First-principles data

rev-vdW-DF2 gives AuC12F23 (P1, triclinic) a unit-cell volume (36 atoms) of 502.2 Å³.
r2SCAN gives YCu4In (F-43m, cubic) a unit-cell volume of 371.0 Å³ and a number of formula units Z of 4.
r2SCAN predicts that SrCa2Zn4 (Immm, orthorhombic) has a unit-cell volume (14 atoms) of 360.5 Å³.
r2SCAN+rVV10 predicts that Mg8Hg3TcTe12 (P1) has a unit-cell volume (Z = 1) of 809.0 Å³.
r2SCAN gives MgHfAg4 (Cmmm, orthorhombic) a unit-cell volume of 215.5 Å³ and a number of atoms in the cell of 12.
r2SCAN+rVV10 predicts that K2Zn7Sn2As8 (P-4m2) has a unit-cell volume (Z = 1) of 438.9 Å³.
BEEF-vdW predicts that PtAl6 (C2/m, monoclinic) has a unit-cell volume (14 atoms) of 221.0 Å³.
SOGGA11 predicts that BaCaCuIn (R3m, rhombohedral) (remark: doubtful: it relaxed to a cell whose proportions differ from the given one's by over 8%) has a unit-cell volume (hexagonal axes, 12 atoms) of 503.5 Å³.
r2SCAN gives SrAg10Zn2 (Fmmm, orthorhombic) a unit-cell volume (52 atoms) of 968.2 Å³.
LDA gives WVSiN (Pmm2, orthorhombic) (remark: doubtful) a unit-cell volume of 47.29 Å³, a number of formula units Z of 1 and a volume per atom of 11.82 Å³.
r2SCAN+SOC predicts that Sn2GeSi5 (R3m, rhombohedral) has a unit-cell volume (hexagonal axes, 24 atoms) of 571.6 Å³ and a volume per atom of 23.82 Å³.
PBE+U gives YFe4Co3O12 (Im-3, cubic) a unit-cell volume (Z = 2) of 414.4 Å³.
rev-vdW-DF2 predicts that SiC (R3m, rhombohedral) has a unit-cell volume (hexagonal axes) of 180.6 Å³, a number of formula units Z of 6 and a volume per atom of 15.05 Å³.
PBEsol predicts that ScZr3N4 (Pm-3m) has a unit-cell volume (Z = 1) of 92.96 Å³.
PET-OMat-S (machine-learned potential) predicts that hexagonal Ga2S3 has a unit-cell volume (30 atoms) of 685.9 Å³ and a volume per atom of 22.86 Å³.
GFN1-xTB (tight binding) gives B5SbAs4 (R3m) a unit-cell volume (hexagonal axes) of 411.3 Å³ and a number of atoms in the cell of 30.